First-principles data

[r2SCAN+U] Bi2NiO8Te [Cmmm]: formation enthalpy = -1.12 eV/atom
[r2SCAN+rVV10] AgO5Se2 [C2/c], at 300 kelvin: size of cubic forces relative to harmonic forces in per cent for classical thermal motion = 17, percent of heat-carrying phonon scattering due to four-phonon processes = 12, off-diagonal contribution to lattice thermal conductivity in percent = 10
[r2SCAN+rVV10] Ag2CsSc3Te6 [C2/m]: ΔE_hull = 6 meV/atom, cohesive energy = 4.04 eV/atom, density ρ = 5.57 g cm⁻³, formation energy with SOC = -1.134 eV/atom
[r2SCAN+rVV10] hexagonal cobalt(0001)/hexagonal gallium nitride (0001)B junction, fit 2: shortest interatomic distance across the interface = 1.97 angstrom, interface dipole (ID) = -0.189 eV
[PBE+U] F11Hf2MnNa [C2/m]: net magnetization = 0.33 μB per atom
[WC] CGa2NTi4 [P-3m1] (remark: doubtful: the average over energy may be far from the value at the Fermi level itself, and can even change the other way): N(E) within ~0.2 eV of EF = 0.424 states/eV per atom
[r2SCAN+rVV10] Rb3La3UTe8 [R-3m]: size of the spin moment per uranium atom with spin-orbit interaction included = 2.02 Bohr magnetons, net μ_spin (SOC) = 1.91 μB per formula unit
[r2SCAN+rVV10] C12H34B12N4 [P-1]: ΔE_hull = 226 meV/atom, cohesive energy = 4.46 eV/atom, density ρ = 1.19 g cm⁻³